DFT results

With MACE-MPA-0 (machine-learned potential), we obtain for Ta2C (I4/mcm) a unit cell volume of 156.2 Å³ and a number of formula units Z of 4.
With r2SCAN+rVV10, we obtain for La4Al2O9 (#14) a cell volume V of 939.6 Å³, a number of formula units Z of 4 and a volume per atom of 15.66 Å³.
Calculations on CsMnBiCl6 (#149) with PBEsol yield a unit cell volume (9 atoms) of 305.9 Å³.
Calculations on Cu2AuAsSe4 (#121) with r2SCAN yield a unit cell volume of 361.8 Å³ and a number of atoms in the cell of 16.
Calculations on Sr2CaTaO6 (#12) with r2SCAN yield a unit cell volume of 288.4 Å³ and a number of formula units Z of 2.
With LDA, we obtain for Na2SrS2 (P-3m1) a unit cell volume (5 atoms) of 115.5 Å³ and a volume per atom of 23.10 Å³.
Calculations on Li2B4N5H (Pnma) with PBEsol yield a cell volume (Z = 4) of 430.6 Å³.
Calculations on CdZn2Se3 (P3m1) with PBE yield a cell volume V of 153.5 Å³ and a number of formula units Z of 1.